With r²SCAN+U, we obtain for AlInNi2O5 (P21/m) a magnetic moment of 0.00 μB per formula unit.
With PBEsol, we obtain for VO2 (I4/m) (remark: other calculations of this phase find no net moment) a total magnetic moment per formula unit of 1.00 μB.